Calculated properties

compound; space group; case; method; unpaired electrons (charge +1); unpaired electrons (charge 0); unpaired electrons (charge -1)
BeSiAsP; I2_12_12_1; Si-site Nb (Nb_{Si}); r²SCAN with HSE06 band edges; 0.00; 1; 2